Formula  Theory  Remark  Effective work function (EWF) [eV]
a-ZrO2 with a crystalline MoAlN2 metal gate, interfacial oxygen 2 nm⁻²  r²SCAN  a learned potential made the glass; this method failed its lab check  4.072
Ni3In on amorphous ZrO2  r²SCAN  a learned potential made the glass; this method failed a lab check: effective work function on HfO₂  4.059
Ni3Hf on amorphous HfO2  r²SCAN  a learned potential made the glass; this method failed a lab check: effective work function on HfO₂  3.94
a-ZrO2 with a crystalline Pt3Al metal gate, interfacial oxygen 2 nm⁻²  r²SCAN  a learned potential made the glass; this method failed its lab check  5.097
crystalline Mo3AlN4 on amorphous ZrO2 with 7 O/nm² between them  r²SCAN  a learned potential made the glass; this method failed its lab check  4.950
a-HfO2 with a Pt3Mo metal gate  r²SCAN  a learned potential made the glass; this method failed a lab check: effective work function on HfO₂  4.717
a-Al2O3 with a largely disordered Ru3Sr metal gate, interfacial oxygen 7 nm⁻²  r²SCAN  a learned potential made the glass; this method failed its lab check  3.570
crystalline Mo3Pt on amorphous Al2O3 with 2 O/nm² between them  r²SCAN  a learned potential made the glass; this method failed its lab check  4.462